DFT results

Within HSE06, tetragonal Sr15CaY8Ta8O48 [I-4, no. 82] is found to have a theoretical Eg of 5.46 eV.
orthorhombic Ag2HgGeTe4 [Pmn21, no. 31] was studied in HSE06, where its theoretical Eg equals 0.32 eV.